compound  space group  functional  volume of the conventional unit cell [Å³]  number of atoms in the cell  volume per atom [Å³]
tetragonal InLi<sub>2</sub>SbSe<sub>4</sub>  No. 119  GGA-PBEsol  347.0  16  21.69